Computed values

At the DFT-r2SCAN level, B19 WIr in Pmma shows a Cv (T = 50 K) of 14.4 J/(mol K), a Cv (T = 100 K) of 34.4 J/(mol K), a Cv (T = 200 K) of 45.2 J/(mol K), a Cv (T = 298 K) of 47.8 J/(mol K), a Cv (T = 600 K) of 49.4 J/(mol K) and a Cv (T = 1000 K) of 49.6 J/(mol K).
At the DFT-r2SCAN level, zirconium silicide (Zr2Si) in I4/mcm shows a Cv (T = 50 K) of 12.0 J/(mol K), a Cv (T = 100 K) of 38.1 J/(mol K), a Cv (T = 200 K) of 61.2 J/(mol K), a Cv (T = 298 K) of 68.1 J/(mol K), a Cv (T = 600 K) of 72.9 J/(mol K) and a Cv (T = 1000 K) of 74.1 J/(mol K).
At the DFT-r2SCAN level, schafarzikite-type MgSb2O4 shows a Cv (T = 50 K) of 28.0 J/(mol K), a Cv (T = 100 K) of 60.9 J/(mol K), a Cv (T = 200 K) of 109.2 J/(mol K), a Cv (T = 298 K) of 135.8 J/(mol K), a Cv (T = 600 K) of 162.4 J/(mol K) and a Cv (T = 1000 K) of 170.1 J/(mol K).
According to r2SCAN+rVV10, Li(O2)4 in R-3m has a Cv (T = 50 K) of 47.7 J/(mol K), a Cv (T = 100 K) of 109.8 J/(mol K), a Cv (T = 200 K) of 161.1 J/(mol K), a Cv (T = 298 K) of 178.2 J/(mol K), a Cv (T = 600 K) of 201.6 J/(mol K) and a Cv (T = 1000 K) of 213.3 J/(mol K).
According to DFT-r2SCAN, the Co-Ga-Al compound Co6GaAl5 in Cmmm has a Cv (T = 50 K) of 23 J/(mol K), a Cv (T = 100 K) of 109 J/(mol K), a Cv (T = 200 K) of 220 J/(mol K), a Cv (T = 298 K) of 259 J/(mol K), a Cv (T = 600 K) of 288 J/(mol K) and a Cv (T = 1000 K) of 295 J/(mol K).
According to DFT-r2SCAN, A-type Dy2O3 has a Cv (T = 50 K) of 21.5 J/(mol K), a Cv (T = 100 K) of 48.5 J/(mol K), a Cv (T = 200 K) of 84.0 J/(mol K), a Cv (T = 298 K) of 101.5 J/(mol K), a Cv (T = 600 K) of 118.0 J/(mol K) and a Cv (T = 1000 K) of 122.0 J/(mol K). When Dy2O3 (Ia-3) is measured, the heat capacity is 116.3 J/(mol K) (298 K).
At the r2SCAN+rVV10 level, Cu2SO4 in Fddd shows a Cv (T = 50 K) of 37.8 J/(mol K), a Cv (T = 100 K) of 67.9 J/(mol K), a Cv (T = 200 K) of 100.8 J/(mol K), a Cv (T = 298 K) of 121.8 J/(mol K), a Cv (T = 600 K) of 153.3 J/(mol K) and a Cv (T = 1000 K) of 165.9 J/(mol K).
According to DFT-r2SCAN, Ag2CdSiS4 in Pmn21 has a Cv (T = 50 K) of 67.2 J/(mol K), a Cv (T = 100 K) of 112.8 J/(mol K), a Cv (T = 200 K) of 160.0 J/(mol K), a Cv (T = 298 K) of 178.4 J/(mol K), a Cv (T = 600 K) of 193.6 J/(mol K) and a Cv (T = 1000 K) of 197.6 J/(mol K).
At the r2SCAN+rVV10 level, K2Hg3Ge2S8 in C2 shows a Cv (T = 50 K) of 136 J/(mol K), a Cv (T = 100 K) of 230 J/(mol K), a Cv (T = 200 K) of 314 J/(mol K), a Cv (T = 298 K) of 344 J/(mol K), a Cv (T = 600 K) of 366 J/(mol K) and a Cv (T = 1000 K) of 370 J/(mol K).
According to DFT-r2SCAN, calcium vanadium oxide (Ca2V2O7) in C2/m has a Cv (T = 50 K) of 35 J/(mol K), a Cv (T = 100 K) of 94 J/(mol K), a Cv (T = 200 K) of 167 J/(mol K), a Cv (T = 298 K) of 204 J/(mol K), a Cv (T = 600 K) of 250 J/(mol K) and a Cv (T = 1000 K) of 264 J/(mol K). Experiment gives Ca2V2O7 (P-1) a heat capacity of 50.08 cal/(mol K) (298 K).
According to r2SCAN+rVV10, cesium yttrium protactinium selenide (Cs2Y2PaSe6) in C2/m has a Cv (T = 50 K) of 126 J/(mol K), a Cv (T = 100 K) of 213 J/(mol K), a Cv (T = 200 K) of 256 J/(mol K), a Cv (T = 298 K) of 266 J/(mol K), a Cv (T = 600 K) of 272 J/(mol K) and a Cv (T = 1000 K) of 274 J/(mol K).
According to DFT-r2SCAN, the Sc-Ni-Al compound ScNiAl2 in Cmcm has a Cv (T = 50 K) of 11.6 J/(mol K), a Cv (T = 100 K) of 44.0 J/(mol K), a Cv (T = 200 K) of 78.0 J/(mol K), a Cv (T = 298 K) of 88.8 J/(mol K), a Cv (T = 600 K) of 96.8 J/(mol K) and a Cv (T = 1000 K) of 98.8 J/(mol K).
According to r2SCAN+rVV10, Ba2Ag2AsP in P-6m2 has a Cv (T = 50 K) of 73.2 J/(mol K), a Cv (T = 100 K) of 117.0 J/(mol K), a Cv (T = 200 K) of 139.8 J/(mol K), a Cv (T = 298 K) of 145.2 J/(mol K), a Cv (T = 600 K) of 148.2 J/(mol K) and a Cv (T = 1000 K) of 149.4 J/(mol K).
At the DFT-r2SCAN level, CaBi2RuO8 in P2/m shows a Cv (T = 50 K) of 46 J/(mol K), a Cv (T = 100 K) of 109 J/(mol K), a Cv (T = 200 K) of 199 J/(mol K), a Cv (T = 298 K) of 242 J/(mol K), a Cv (T = 600 K) of 283 J/(mol K) and a Cv (T = 1000 K) of 293 J/(mol K).
According to r2SCAN+U, stibivanite (VSb2O5) in C2/c has a Cv (T = 50 K) of 34.4 J/(mol K), a Cv (T = 100 K) of 72.8 J/(mol K), a Cv (T = 200 K) of 124.0 J/(mol K), a Cv (T = 298 K) of 152.8 J/(mol K), a Cv (T = 600 K) of 184.0 J/(mol K) and a Cv (T = 1000 K) of 193.6 J/(mol K).
According to DFT-r2SCAN, MgNb2O6 in Pbcn has a Cv (T = 50 K) of 15.3 J/(mol K), a Cv (T = 100 K) of 57.6 J/(mol K), a Cv (T = 200 K) of 127.8 J/(mol K), a Cv (T = 298 K) of 165.6 J/(mol K), a Cv (T = 600 K) of 205.2 J/(mol K) and a Cv (T = 1000 K) of 216.9 J/(mol K).
At the r2SCAN+U level, MgInCrO4 in P4122 shows a Cv (T = 50 K) of 11.9 J/(mol K), a Cv (T = 100 K) of 40.6 J/(mol K), a Cv (T = 200 K) of 98.7 J/(mol K), a Cv (T = 298 K) of 130.2 J/(mol K), a Cv (T = 600 K) of 161.7 J/(mol K) and a Cv (T = 1000 K) of 169.4 J/(mol K).
According to r2SCAN+rVV10, K2CdSb(SH)S3 in P-1 has a Cv (T = 50 K) of 81.0 J/(mol K), a Cv (T = 100 K) of 138.6 J/(mol K), a Cv (T = 200 K) of 184.5 J/(mol K), a Cv (T = 298 K) of 199.8 J/(mol K), a Cv (T = 600 K) of 212.4 J/(mol K) and a Cv (T = 1000 K) of 217.8 J/(mol K).
At the DFT-r2SCAN level, G-phase Ti6Ni7Al16 shows a Cv (T = 50 K) of 78 J/(mol K), a Cv (T = 100 K) of 287 J/(mol K), a Cv (T = 200 K) of 539 J/(mol K), a Cv (T = 298 K) of 629 J/(mol K), a Cv (T = 600 K) of 699 J/(mol K) and a Cv (T = 1000 K) of 713 J/(mol K).
According to DFT-r2SCAN, rock-salt TbN has a Cv (T = 50 K) of 9.2 J/(mol K), a Cv (T = 100 K) of 21.8 J/(mol K), a Cv (T = 200 K) of 36.2 J/(mol K), a Cv (T = 298 K) of 42.4 J/(mol K), a Cv (T = 600 K) of 47.8 J/(mol K) and a Cv (T = 1000 K) of 49.0 J/(mol K).
According to DFT-r2SCAN, hafnium aluminum carbide (Hf5Al2C3) in R-3m has a Cv (T = 50 K) of 46 J/(mol K), a Cv (T = 100 K) of 114 J/(mol K), a Cv (T = 200 K) of 174 J/(mol K), a Cv (T = 298 K) of 205 J/(mol K), a Cv (T = 600 K) of 236 J/(mol K) and a Cv (T = 1000 K) of 244 J/(mol K).
According to DFT-r2SCAN, palladium gallium chromium oxide (PdGaCrO6) in P42nm has a Cv (T = 50 K) of 11.7 J/(mol K), a Cv (T = 100 K) of 50.4 J/(mol K), a Cv (T = 200 K) of 119.7 J/(mol K), a Cv (T = 298 K) of 161.1 J/(mol K), a Cv (T = 600 K) of 204.3 J/(mol K) and a Cv (T = 1000 K) of 216.9 J/(mol K).
According to DFT-r2SCAN, SrCO3 in P21/m has a Cv (T = 50 K) of 20.0 J/(mol K), a Cv (T = 100 K) of 47.0 J/(mol K), a Cv (T = 200 K) of 69.5 J/(mol K), a Cv (T = 298 K) of 81.5 J/(mol K), a Cv (T = 600 K) of 104.0 J/(mol K) and a Cv (T = 1000 K) of 115.5 J/(mol K). When SrCO3 (Pnma) is measured, the heat capacity is 81.4 J/(mol K) (298 K).
According to DFT-r2SCAN, chalcopyrite ZnGeN2 has a Cv (T = 50 K) of 8.8 J/(mol K), a Cv (T = 100 K) of 27.6 J/(mol K), a Cv (T = 200 K) of 53.6 J/(mol K), a Cv (T = 298 K) of 70.4 J/(mol K), a Cv (T = 600 K) of 90.0 J/(mol K) and a Cv (T = 1000 K) of 96.0 J/(mol K).
At the DFT-r2SCAN level, Sr2Fe3O3Se2 in Pbam shows a Cv (T = 50 K) of 62 J/(mol K), a Cv (T = 100 K) of 139 J/(mol K), a Cv (T = 200 K) of 203 J/(mol K), a Cv (T = 298 K) of 225 J/(mol K), a Cv (T = 600 K) of 243 J/(mol K) and a Cv (T = 1000 K) of 247 J/(mol K).
At the DFT-r2SCAN level, RbZnBe3F9 in P-6c2 shows a Cv (T = 50 K) of 62 J/(mol K), a Cv (T = 100 K) of 129 J/(mol K), a Cv (T = 200 K) of 213 J/(mol K), a Cv (T = 298 K) of 260 J/(mol K), a Cv (T = 600 K) of 318 J/(mol K) and a Cv (T = 1000 K) of 337 J/(mol K).
At the DFT-r2SCAN level, La2Cu(SeO3)4 in P21/c shows a Cv (T = 50 K) of 89 J/(mol K), a Cv (T = 100 K) of 188 J/(mol K), a Cv (T = 200 K) of 302 J/(mol K), a Cv (T = 298 K) of 365 J/(mol K), a Cv (T = 600 K) of 437 J/(mol K) and a Cv (T = 1000 K) of 460 J/(mol K).
At the r2SCAN+rVV10 level, C4H4O4 in Pc shows a Cv (T = 50 K) of 31 J/(mol K), a Cv (T = 100 K) of 59 J/(mol K), a Cv (T = 200 K) of 92 J/(mol K), a Cv (T = 298 K) of 122 J/(mol K), a Cv (T = 600 K) of 193 J/(mol K) and a Cv (T = 1000 K) of 240 J/(mol K).
At the DFT-r2SCAN level, RhPS in P213 shows a Cv (T = 50 K) of 5.1 J/(mol K), a Cv (T = 100 K) of 22.8 J/(mol K), a Cv (T = 200 K) of 50.4 J/(mol K), a Cv (T = 298 K) of 61.8 J/(mol K), a Cv (T = 600 K) of 71.1 J/(mol K) and a Cv (T = 1000 K) of 73.5 J/(mol K).
According to r2SCAN+U, gallium zirconium molybdenum oxide (GaZrMoO6) in P42nm has a Cv (T = 50 K) of 19.8 J/(mol K), a Cv (T = 100 K) of 63.0 J/(mol K), a Cv (T = 200 K) of 132.3 J/(mol K), a Cv (T = 298 K) of 169.2 J/(mol K), a Cv (T = 600 K) of 207.0 J/(mol K) and a Cv (T = 1000 K) of 217.8 J/(mol K).
At the DFT-r2SCAN level, calcium copper phosphide (CaCuP) in P63/mmc shows a Cv (T = 50 K) of 15.3 J/(mol K), a Cv (T = 100 K) of 42.0 J/(mol K), a Cv (T = 200 K) of 62.7 J/(mol K), a Cv (T = 298 K) of 69.0 J/(mol K), a Cv (T = 600 K) of 73.2 J/(mol K) and a Cv (T = 1000 K) of 74.4 J/(mol K).
At the r2SCAN+U level, strontium actinium iron oxide (Sr3AcFe2O8) in Amm2 shows a Cv (T = 50 K) of 53 J/(mol K), a Cv (T = 100 K) of 143 J/(mol K), a Cv (T = 200 K) of 251 J/(mol K), a Cv (T = 298 K) of 295 J/(mol K), a Cv (T = 600 K) of 333 J/(mol K) and a Cv (T = 1000 K) of 343 J/(mol K).